DFT results

When LaRhIn [No. 189] is calculated with isotropic Eliashberg theory in r2SCAN, the Tc obtained from the isotropic Eliashberg equations with the r²SCAN functional is 3.4 K.
When Re3Pd [No. 194] is calculated with isotropic Eliashberg theory in r2SCAN, the Tc obtained from the isotropic Eliashberg equations with the r²SCAN functional is 0.0 K.
When HfAs [No. 194] is calculated with isotropic Eliashberg theory in r2SCAN, the Tc obtained from the isotropic Eliashberg equations with the r²SCAN functional is 0.2 K.
We ran isotropic Eliashberg theory in r2SCAN on Ti2Cu2SiP [No. 99] and found that its Tc obtained from the isotropic Eliashberg equations with the r²SCAN functional is 0.0 K.
When Zr2Al [No. 140] is calculated with isotropic Eliashberg theory in r2SCAN, the Tc obtained from the isotropic Eliashberg equations with the r²SCAN functional is 1.6 K.
When RaBaPt [R3m] is calculated with isotropic Eliashberg theory in r2SCAN, the Tc obtained from the isotropic Eliashberg equations with the r²SCAN functional is 0.0 K.
We ran isotropic Eliashberg theory in r2SCAN on BaLaPt2 [No. 11] and found that its Tc obtained from the isotropic Eliashberg equations with the r²SCAN functional is 0.0 K.
When Zr7NbGa4 [P-3m1] is calculated with isotropic Eliashberg theory in r2SCAN, the Tc obtained from the isotropic Eliashberg equations with the r²SCAN functional is 1.0 K.